With GGA-PBEsol, we obtain for CdGa3 (P4/mmm) a minimum optical phonon frequency ω_min at the Γ point (imaginary modes negative) of 55.12 1/cm.
With r²SCAN, we obtain for Rb3K2AtO6 (C2/m) an average Bader volume of Rb of 26.1 Å^3, an average Bader volume of K of 19.5 Å^3, an average Bader volume of At of 11.8 Å^3 and an average Bader volume of O of 16.9 Å^3.
With r²SCAN, we obtain for Sc3MgC4 (Immm) a ΔE_f of -0.4 eV atom⁻¹.
Calculations on a tetragonal HgI2(001)/tetragonal Cu2CdSnTe4(001) stack with r2SCAN+rVV10 yield a work of separation per unit area of 0.318 J/m², a closest atomic contact across the interface of 2.82 Å and an interfacial dipole of -0.273 eV.
With r²SCAN, we obtain for Sr3Ag2Fe2O5Se2 (I4/mmm) an rms displacement of Ag along c at 298 K of 0.153 Å, an rms thermal displacement of Ag atoms normal to the c axis at 298 K of 0.157 Å, an rms displacement of Sr along c at 298 K of 0.102 Å, an rms thermal displacement of Sr atoms normal to the c axis at 298 K of 0.092 Å, an rms displacement of Fe along c at 298 K of 0.071 Å and an rms thermal displacement of Fe atoms normal to the c axis at 298 K of 0.075 Å.
With r2SCAN+U and HSE06, we obtain for CaSnVO5 (C2/c) a strongest IR peak position of 706 1/cm, an integrated molar absorption coefficient of the strongest IR band of 1294 km/mol, a summed IR intensity ΣI_IR of 7250 km/mol and a largest ω_LO among the polar modes of 854 1/cm.
Calculations on half-Heusler LuPtBi (F-43m) with OFR2 yield a ΔE_f of -1.0 eV atom⁻¹.
Calculations on Cd3Hg2ZnTe6 (Cm) with TM yield a theoretical electronic band gap of 0.4 eV.
Calculations on RhTiTe4 (C2/m) with r2SCAN+rVV10 yield an elastic stiffness C11 of 33.5 GPa, an elastic stiffness C12 of 19.0 GPa, an elastic stiffness C13 of 16.6 GPa, an elastic stiffness C22 of 88.2 GPa, an elastic stiffness C23 of 18.4 GPa and an elastic stiffness C33 of 73.3 GPa.
Calculations on V2FeCoIr2Al2 (P-4m2) with r²SCAN yield a V_zz(Al) of -0.31 ×10²¹ V/m², an Al quadrupolar asymmetry parameter η_Q of 0.85, an Al quadrupolar coupling magnitude of 1.09 MHz and a highest ν_NQR(Al) of 0.295 MHz.
With r²SCAN, we obtain for Sc2NiIr (Fm-3m) an elastic stiffness C11 of 196 GPa, an elastic stiffness C12 of 122 GPa and an elastic stiffness C44 of 67.8 GPa.
Calculations on C16H10N2OS (P-1) with r2SCAN+rVV10 yield an elastic stiffness C45 of -3.6 GPa, an elastic stiffness C46 of -0.1 GPa and an elastic stiffness C56 of -0.2 GPa.
With r2SCAN+U+rVV10, we obtain for GdCrCl6 (C2) an effective mass of holes within the layers of 6.0 mₑ, a hole DOS mass m_dh of 3.8 mₑ, an effective DOS N_v (T = 300 K) of 1.9e+20 cm^-3, an energy separation to the next valence band of the same spin of 0.12 eV and a splitting between the highest spin-up and highest spin-down valence states of 0.23 eV.
Calculations on a neutral interstitial H atom (H_i) in Sr2FeTaO6 (Fm-3m) (30-atom cell) with r2SCAN+rVV10 (remark: not the ground state) yield a total spin moment m_s of the cell of 14 Bohr magnetons and a maximum local spin moment of 4.054 Bohr magnetons.
Calculations on I4/mmm Ba2HfS4(001) on Fd-3m Si(110), fit 2 with r2SCAN+rVV10 with HSE06 band edges yield a ΔE_v (film relative to the substrate) of -1.84 eV and a ΔE_c (film relative to the substrate) of -1.33 eV.
Calculations on BaPb3Br4F4 (P4mm) with r²SCAN yield a closest Pb–F contact distance of 2.56 Å, a closest Ba–F contact distance of 2.63 Å, a closest Pb–Br contact distance of 3.24 Å and a closest Ba–Br contact distance of 3.30 Å.
With r²SCAN, we obtain for La3TiO4Cl5 (Pnma) an average volume per atom of 19 Å³ per atom.
Calculations on Cr3B7O13Br (F-43c) (at 600 K) with r2SCAN+U yield a phonon frequency at 50% of cumulative κ_lat (grain size 100 nm) of 78 1/cm and a phonon frequency at 90% of cumulative κ_lat (grain size 100 nm) of 773 1/cm.
Calculations on NaTmGeO4 (Pnma) with HSE (remark: 4f levels left out) yield a theoretical electronic band gap of 5.5 eV.
With r²SCAN, we obtain for TiGaAl (P-6m2) (on the lattice of ScGaAl) an in-plane ρλ product of 23.19 10⁻¹⁶ Ω m² and a ρ_0λ along c of 7.475 10⁻¹⁶ Ω m².
With r²SCAN, we obtain for NaHfO(PO4) (C2/c) an energy separation ΔE to the next valence band of 0.18 eV.
Calculations on Fe5Ir (Cmmm) with PBEsol+DMFT yield a largest long-lived d-shell local moment in the paramagnetic state of 2.066 Bohr magnetons and a max. d-shell μ_inst of 2.492 Bohr magnetons.
Calculations on LiAlCr2V2O8 (C2221) with r2SCAN+U yield a theoretical E_g^dir of 1.31 eV.
With r²SCAN, we obtain for BaSr2 (Cmcm) a mean Bader effective charge Q_B of Ba of 0.32 e.
With r2SCAN+U+rVV10, we obtain for Rb2VI5Br (Fmm2) a largest on-site spin moment (sphere-integrated) of 1.66 Bohr magnetons.
Calculations on TlHgZrF7 (Cmcm) with HSE yield a theoretical electronic band gap of 5.4 eV.
Calculations on a Nb2CS2 contact to single-layer MoSe2 with r2SCAN+rVV10 yield an unrelaxed W_sep of 0.375 J/m², a vertical distance between the monolayer and the surface of 3.15 Å, a WF of the contact of 5.79 eV and a sheet-induced vacuum level shift of -0.306 eV.
Calculations on SrPdSn (Pnma) with r²SCAN yield a V_zz(Sr) of 2.99 ×10²¹ V/m², a Sr quadrupolar asymmetry parameter η_Q of 0.28, a Sr quadrupolar coupling magnitude of 22.0 MHz, a highest ν_NQR(Sr) of 3.65 MHz, a V_zz(Pd) of 7.89 ×10²¹ V/m² and a Pd quadrupolar asymmetry parameter η_Q of 0.18.
Calculations on CsLiLaCl5 (C2/c) with r2SCAN+rVV10 yield an energy above the convex hull of 89 meV/atom, an energy of cohesion of 4.13 eV atom⁻¹ and a density ρ of 2.85 g/cm³.
With r²SCAN, we obtain for C substituting for P (site 1 of 4) in GaAl5P4As2 (Cm) (8.33% C) a cell length a of 14.43 Å, a unit-cell edge length b of 3.851 Å, a c lattice constant of 9.245 Å, an average distance from the dopant site to its 4 nearest neighbors of 2.009 Å and a per-atom volume change ΔV/V_0 of -2.876 %.
With r²SCAN, we obtain for Bi2AuO5 (P4/ncc) a real part of the dielectric constant at a wavelength of 633 nm of 5.8 and an imaginary part of the dielectric constant at a wavelength of 633 nm of 2.7.
With PET-OMAD-S (machine-learned potential), we obtain for neutral Sn on the Sb site (Sn_Sb) in Au2Cu2SnSb (I4mm) (30-atom cell, from the pure elements) a ΔE_f of -0.3 eV.